First-principles data

With r2SCAN+rVV10, we obtain for monoclinic Zr2O3(CO3) in C2/m, monoclinic a net magnetic moment of 0.00 μB per formula unit.
Calculations on hexagonal NaY7C4 in P-6m2, hexagonal with r2SCAN (remark: the magnetic order is undecided) yield a magnetic moment of 0.19 μB/formula unit.